linear response in r²SCAN run on Li4Cu3 [P6/mmm, No. 191], spin-orbit: if heavy finished: electron-phonon coupling λ = 0.37
linear response in r²SCAN run on Ti2V3C4 [C2/m, No. 12] finished: electron-phonon coupling λ = 0.32
linear response in r²SCAN run on aluminum diboride [P6/mmm, No. 191] finished: electron-phonon coupling λ = 0.48
linear response in r²SCAN run on Ca2BeSi3 [P6/mmm, No. 191], spin-orbit: if heavy finished: electron-phonon coupling λ = 0.48
linear response in r²SCAN run on LaRhAuGe2 [P4/nmm, No. 129] finished: electron-phonon coupling λ = 0.63
linear response in r²SCAN run on PrZn2P2 [P-3m1, No. 164] finished: electron-phonon coupling λ = 0.48
linear response in r²SCAN run on Hf2ZrTiN4 [R-3m] finished: electron-phonon coupling λ = 0.82
linear response in r²SCAN run on Ti3Co3Al [Cmcm, No. 63] finished: electron-phonon coupling λ = 0.42